Calculated properties

Q: What does PET-OMat-S (machine-learned potential) give for chromium diphosphide (CrP$_2$) [P6$_3$/mmc, hexagonal]?
A: The volume of the conventional unit cell (Z = 2) is 86.77 Å³.

Task: estimate the DFT-LDA result for NaRhSe2 [R-3m].
Answer: volume of the conventional unit cell (hexagonal axes) 235.9 Å³ and number of atoms in the cell 12

Q: What does r2SCAN meta-GGA give for ZnGaGeN$_3$ [C222$_1$, orthorhombic]?
A: The volume of the conventional unit cell (24 atoms) is 273.1 Å³.

Task: estimate the PET-OMat-S (machine-learned potential) result for TaV$_3$O$_8$ [Cmmm, orthorhombic].
Answer: volume of the conventional unit cell 261.4 Å³ and number of formula units Z 2

Q: What does r2SCAN+rVV10 give for GeTa$_2$Te$_4$ [P2/m, monoclinic]?
A: The volume of the conventional unit cell is 183.6 Å³, the number of atoms in the cell is 7 and the volume per atom is 26.23 Å³.

Task: estimate the r2SCAN meta-GGA result for IrPd$_3$Ge$_4$ [Pm, monoclinic].
Answer: volume of the conventional unit cell (Z = 1) 127.6 Å³ and volume per atom 15.95 Å³

Task: estimate the r2SCAN meta-GGA result for ordered HgSe$_{0.8}$Te$_{0.2}$ [R3m, rhombohedral].
Answer: volume of the conventional unit cell (hexagonal axes, 30 atoms) 921.4 Å³

Q: What does PET-OMAD-S+D3(BJ) (machine-learned potential) give for Te$_2$P$_2$Se [C2/m, monoclinic]?
A: The volume of the conventional unit cell (Z = 2) is 219.7 Å³ and the volume per atom is 21.97 Å³.

Task: estimate the r2SCAN meta-GGA result for Nb$_2$Co$_3$Sn$_2$ [P$\bar{4}$m2, tetragonal].
Answer: volume of the conventional unit cell 111.1 Å³ and number of atoms in the cell 7

Task: estimate the DFT (PBEsol) result for Ta2Ru2IrCo3 [C2/m].
Answer: volume of the conventional unit cell 210.8 Å³ and number of atoms in the cell 16

Task: estimate the r2SCAN meta-GGA result for Fe$_2$Ni$_8$Ge [C2/m, monoclinic].
Answer: volume of the conventional unit cell 241.8 Å³, number of formula units Z 2 and volume per atom 10.99 Å³

Task: estimate the r2SCAN meta-GGA result for K$_2$Na$_2$HgAs$_2$ [R$\bar{3}$m, rhombohedral].
Answer: volume of the conventional unit cell (hexagonal axes, Z = 3) 701.8 Å³ and volume per atom 33.42 Å³